## 4H-silicon carbide, substitutional aluminum on the silicon site adjacent to an interstitial fluorine atom (Al_Si–F_i)
DFT (r2SCAN) results
E(2-/0) - E_VBM: 1.19 eV